Pd3Se4 (C2/m) by MACE-MPA-0 (machine-learned potential) -> conventional cell volume (14 atoms) 283.3 Å³
ScY2AlN4 (Cmmm) by DFT (LDA) -> conventional cell volume 194.1 Å³, number of atoms in the cell 16
ScTa3Rh4 (P4/mmm) by DFT-PBE -> conventional cell volume 129.1 Å³, number of formula units Z 1
Cu2Mn2PAs (P4mm) by DFT-PBEsol -> conventional cell volume (6 atoms) 75.79 Å³
RbAlMo2O8 (P-3m1) by DFT-r2SCAN -> conventional cell volume 200.3 Å³, number of formula units Z 1, volume per atom 16.69 Å³
Zn2GaAl3O8 (R-3m) by PBE+D3(BJ) -> conventional cell volume (hexagonal axes) 415.1 Å³, number of formula units Z 3
PdTiO4 (I-4m2) by r²SCANh -> conventional cell volume 139.7 Å³, number of atoms in the cell 12
In3PAs2 (I-4m2) by PET-OMat-S (machine-learned potential) -> conventional cell volume 342.7 Å³, number of atoms in the cell 12